Calculated properties

Pm-3m FeNi3(110) on Fm-3m ZrO2(110) was studied in r²SCAN+rVV10 (remark: this method failed a lab check: work of separation), where its work of separation equals 2.66 J/m².
Within r²SCAN+rVV10, a NbO2 (101) [I41/a]/ZrSe2 (0001) [P-3m1] stack is found to have a work of separation of 0.67 J/m², a shortest distance across of 2.62 Å and an interface dipole of -1.55 eV.